DFT results

| compound | symmetry | method | result |
|---|---|---|---|
| VTi2Zr2N5 | I4mm | PET-OMat-S (machine-learned potential) | volume of the unit cell (Z = 2) 213.1 Å³ |
| Sr4SCl6 | P4_2/nmc | r2SCAN+rVV10 | unit cell volume (Z = 2) 654.5 Å³ |
| BaNa2P2 | I4/mmm | DFT-PBEsol | unit cell volume 242.3 Å³; number of formula units Z 2; volume per atom 24.23 Å³ |
| SnAu2BaO2Se2 | C2 | hybrid DFT (HSE06) | unit-cell volume 441.9 Å³; number of atoms in the cell 16 |
| SnCuO2 | P4/nmm | DFT (LDA) | cell volume (Z = 2) 110.7 Å³ |
| Cr7YCa8F40 | P-1 | r2SCAN+U | cell volume V (56 atoms) 812.0 Å³ |
| InMgI2Cl | P4/mmm | vdW-DF | volume of the unit cell (5 atoms) 182.2 Å³ |
| Ag2HgPbS2Te2 | C2 | DFT-PBEsol | unit-cell volume 460.2 Å³; number of atoms in the cell 16; volume per atom 28.77 Å³ |
| NiIr5 | P-6m2 | DFT-PBE | unit cell volume (6 atoms) 84.35 Å³ |
| Bi2TeO6 | R-3 | DFT-PBEsol | volume of the unit cell (hexagonal axes, 27 atoms) 418.1 Å³ |
| WMnYKO6 | P2_1 | r2SCAN+U | volume of the unit cell 251.4 Å³; number of formula units Z 2 |
| WV2ZrN2 | Pmma | DFT (r2SCAN) | cell volume (12 atoms) 142.0 Å³; volume per atom 11.84 Å³ |
| Hf3SiO8 | P-43m | DFT (r2SCAN) | volume of the conventional unit cell (Z = 1) 124.9 Å³; volume per atom 10.41 Å³ |
| GeSi3O8 | C2 | DFT (r2SCAN) | conventional cell volume 343.9 Å³; number of formula units Z 2 |
| Sc2GeO | P63/mmc | DFT (LDA) | volume of the unit cell 113.4 Å³; number of atoms in the cell 8 |
| Sn3OsSc5 | P6_3/mcm | DFT (r2SCAN) | volume of the unit cell 396.0 Å³; number of formula units Z 2 |